DFT results

Formula; Space group; Case; Theory; Remark; Result
Bi15AuO8F32; P1; -; r²SCAN+rVV10; -; "ρ 8.74 g/cm^3; atomisation energy per atom 3.97 eV per atom"
GeInTe; P3m1; -; r²SCAN+rVV10; -; magnetization M 0.00 μ_B/atom
Sc-Pt-Au compound Sc3Pt2Au3; P-62m; -; r2SCAN meta-GGA; -; bulk modulus K 129 GPa
Br6Li2NaSb; R-3; constrained to the NaLi2AsBr6 lattice; r2SCAN meta-GGA; -; "lowest Γ-point phonon frequency excluding acoustic modes (imaginary reported as negative) 56.42 1/cm; average ε∞ 3.823; mean long-wavelength refractive index 1.955; Δn (ne − no) -0.184"
Au7Zn2Ga; C2/c; -; r2SCAN meta-GGA; -; "gold 5d occupation number per atom 9.7; occupied Au 5d band center relative to the Fermi level -4.80 eV; zinc 3d occupation number per atom 10; occupied Zn 3d band center relative to the Fermi level -7.84 eV; gallium 4s occupation number per atom 1.4; occupied Ga 4s band center relative to the Fermi level -7.25 eV"
CrNi6Sn; P4/mmm; -; PBEsol+DMFT; -; "largest long-lived d-shell local moment in the paramagnetic state 2.193 Bohr magnetons; maximum instantaneous local moment of a d shell 2.863 Bohr magnetons"
La12.8Nb11.4Hf9.4O66.4 glass; -; -; r²SCAN+rVV10; "a learned potential made the glass; this method failed its lab check; its conductivities tend to be low"; AF thermal conductivity at 600 K 0.853 W m-1 K-1
ScAl3(111)/NaBr(100), coincidence cell 2; -; -; r²SCAN+rVV10; -; "minimum distance across the interface d_min 3.26 Å; interface dipole potential step ΔV 0.821 eV"
Y0.767Sc0.233Se; Fm-3m; random alloy; r2SCAN meta-GGA; -; "average nearest-neighbor distance d(Sc–Se) 2.80 Å; average nearest-neighbor distance d(Y–Se) 2.87 Å"
antifluorite dirubidium sulfide; -; holes; r²SCAN+SOC; -; "peak thermoelectric power factor per relaxation time at 300 K 29 ×10¹⁰ W/(m K² s); peak thermoelectric power factor per relaxation time at 600 K 36 ×10¹⁰ W/(m K² s); peak thermoelectric power factor per relaxation time at 900 K 35 ×10¹⁰ W/(m K² s)"
CF3N3O2S; P21/c; -; r²SCAN+rVV10; -; "energy above the hull (EAH) 380 meV per atom; atomisation energy per atom 4.12 eV per atom; ρ 2.16 g/cm^3"
BaPb3Te4; R-3m; -; r²SCAN+rVV10; -; magnetization M 0.00 μ_B/atom
BeGeN2; I-42d; Li on Be's site, in equilibrium with the phases into which the crystal would decompose; r²SCAN with HSE06 band edges; further charges may be stable; ΔHf (EF = E_VBM + Eg/2) 1.28 eV
platinum zinc germanide (Pt5Zn2Ge); Pbam; -; HSE06 hybrid DFT; -; computed band gap including spin-orbit coupling 0.00 eV
Ba2PbO4(001)/InAs(100); -; -; r²SCAN+rVV10; -; "work of interfacial separation 0.94 J/m²; minimum distance across the interface d_min 2.12 Å; interface dipole potential step ΔV -2.22 eV"
OsPS; P21/c; -; r2SCAN meta-GGA; -; "mean Os on-site force constant 408 N/m; mean P on-site force constant 254 N/m; mean S on-site force constant 279 N/m"